We ran r2SCAN+rVV10 on K3Ca2UTe6 (C2/m) (at 300 K) and found that its lattice thermal conductivity (a) is 2.3 W/(m K), its lattice thermal conductivity (b) is 1.9 W/(m K) and its lattice thermal conductivity (c) is 1.6 W/(m K).